Calculated properties

Fr2RbEuCl6 (R-3m) / HSE06 / theoretical band gap: 2.75 eV
GeIr$_2$LaP (P4/nmm) / HSE06 / theoretical band gap: 0.00 eV
hexagonal LiZnSb (P63mc) / HSE06 / theoretical band gap: 1.02 eV
strontium palladium titanium oxide (SrPd$_3$Ti$_4$O$_{12}$) (Im-3) / HSE06 / theoretical band gap: 2.08 eV
barium manganese neptunium sulfide (Ba$_2$MnNpS$_5$) (Cmc2$_1$) / HSE06 / theoretical band gap: 2.20 eV
magnesium thorium nitride (MgThN$_2$) (Pnma) / HSE06 / theoretical band gap: 1.16 eV
ordered In$_{0.2}$Ga$_{0.2}$Al$_{0.6}$Sb (Cm), biaxially strained by +1.6% in the (001) plane, cell otherwise fixed / r2SCANh / theoretical band gap: 1.25 eV
SrW$_{0.9}$Mo$_{0.1}$O$_4$ (I4$_1$/a), random solid solution / HSE06 / theoretical band gap: 5.56 eV
Br$_6$GeRbSc (P312) / LDA / theoretical band gap: 2.53 eV
hafnium tantalum oxide (Hf$_3$TaO) (Pm-3m), +4.5% [110] uniaxial strain / HSE06 / theoretical band gap: 0.00 eV
Mg-Gd-Cu compound MgGdCu$_2$ (Fm-3m) / HSE06 / theoretical band gap: 0.00 eV
lead tin selenide (Pb$_4$SnSe$_5$) (R-3m), under 1.5 GPa pressure / HSE06 / theoretical band gap: 0.40 eV
AsBaCaF (P4/nmm) / HSE06 / theoretical band gap: 2.18 eV
ordered Mg$_{0.4}$Zn$_{0.6}$S$_{0.2}$Se$_{0.8}$ (R3m), (10-10) biaxial strain, ε = +3% / OFR2 / theoretical band gap: 1.45 eV
Mg2NiW2TeO12 (P2/c) / HSE06 / theoretical band gap: 4.53 eV
potassium copper bromide (K$_2$Cu$_2$Br$_5$) (Ima2) / HSE06 / theoretical band gap: 0.00 eV